Calculated properties

At the r2SCAN with HSE06 band edges level, antisite arsenic on the sulfur sublattice (As(S)) in ZnAlAsS (#160) (remark: further charges may be stable) shows an E(0/−) - E_VBM of 0.31 eV and an E_CBM - E(0/−) of 1.96 eV.

According to r2SCAN+rVV10, Rb2ReOCl5 (#107) has a mean atoms-in-molecules (AIM) charge on Rb of 0.88 e, a mean atoms-in-molecules (AIM) charge on Re of 2.10 e, a mean atoms-in-molecules (AIM) charge on O of -0.78 e and a mean atoms-in-molecules (AIM) charge on Cl of -0.61 e.

At the r2SCAN level, YP2 (#14) shows a Fermi-level DOS projected onto Y 4d orbitals (per eV per Y atom) of 0.037 and a Fermi-level DOS projected onto P 3p orbitals (per eV per P atom) of 0.019.

According to r2SCAN with HSE06 band edges, a magnesium substitutional on gallium (Mg(Ga)) in brownmillerite Sr2ScGaO5 (remark: further charges may be stable) has an emission linewidth at 300 K for electron capture by the 0 charge state of 0.65 eV.